DFT results

Calculations on intermetallic Sc3ZnGa2 [P4/mmm, #123] with HSEsol yield a volume of the unit cell (Z = 1) of 108.8 Å³ and a volume per atom of 18.13 Å³.
With r2SCAN+rVV10, we obtain for CaInTe2 (calcium indium telluride) [P4/mmm, #123] a cell volume V of 124.4 Å³, a number of formula units Z of 1 and a volume per atom of 31.10 Å³.
With r2SCAN meta-GGA, we obtain for L10 MnAl a cell volume of 27.78 Å³ and a number of formula units Z of 1.
With DFT-LDA, we obtain for intermetallic Mg3Rh2PdIn3 [P-62m, #189] a unit-cell volume (Z = 1) of 152.1 Å³.
Calculations on Nb7Sn [I4/mmm] with GFN1-xTB (tight binding) yield a unit cell volume of 295.4 Å³ and a number of formula units Z of 2.
Calculations on K2PbO2 (potassium lead oxide) [Immm, #71] with MACE-MPA-0 (machine-learned potential) yield a volume of the conventional unit cell (10 atoms) of 234.3 Å³ and a volume per atom of 23.43 Å³.
Calculations on intermetallic TaAu2Ga [Cmmm, #65] with r2SCAN meta-GGA yield a volume of the conventional unit cell (Z = 2) of 136.6 Å³.
Calculations on GaSc4N5 [R-3m] with r2SCAN meta-GGA yield a conventional cell volume (hexagonal axes) of 331.6 Å³, a number of atoms in the cell of 30 and a volume per atom of 11.05 Å³.